DFT results

Q: What does r2SCAN give for PtPb3 [P63/mcm]?
A: The net moment is 0.00 μB/formula unit.

Q: What does PBE give for CrNi3Si4 [R3]?
A: The net moment is 0.00 μB/formula unit.

Q: What does HSE06 give for KRbNaHoF6 [P4/nmm] (remark: another spin order may be lower)?
A: The net moment is 4.0 μB/formula unit.

Task: estimate the PBE result for V<sub>3</sub>Fe<sub>3</sub>B [Fd-3m] (remark: another spin order may be lower).
Answer: net moment 3.62 μB/formula unit

Task: estimate the r²SCANh result for Lu<sub>3</sub>Sb<sub>5</sub>O<sub>12</sub> [I-43m].
Answer: net moment 0.00 μB/formula unit

Q: What does r²SCAN+U+rVV10 give for NaCuNi<sub>2</sub>F<sub>7</sub> [C2/c] (remark: the magnetic order is undecided)?
A: The net moment is 1.00 μB/formula unit.

Task: estimate the r²SCAN+rVV10 result for Mg<sub>2</sub>Zn<sub>5</sub>Al<sub>2</sub>(Br<sub>2</sub>Cl)<sub>2</sub>(OH)<sub>14</sub>F<sub>4</sub> [P-1].
Answer: net moment 0.00 μB/formula unit

Q: What does PBE+U give for KNi<sub>2</sub>O<sub>3</sub> [C2/m] (remark: another spin order may be lower)?
A: The net moment is 1.00 μB/formula unit.

Q: What does LDA give for α-Sr<sub>2</sub>CrO<sub>4</sub> (remark: other calculations of this phase find no net moment)?
A: The net moment is 1.88 μB/formula unit.

Q: What does r²SCAN+rVV10 give for Ba<sub>6</sub>Bi<sub>2</sub>Mg<sub>2</sub>Te<sub>5</sub> [R-3m]?
A: The net moment is 0.00 μB/formula unit.

Q: What does r2SCAN give for PrAlH<sub>6</sub> [R-3m] (remark: other calculations of this phase find no net moment)?
A: The net moment is 2.0 μB/formula unit.

Task: estimate the r2SCAN result for KCoAs<sub>3</sub>O<sub>9</sub> [Cc] (remark: another spin order may be lower).
Answer: net moment 3.00 μB/formula unit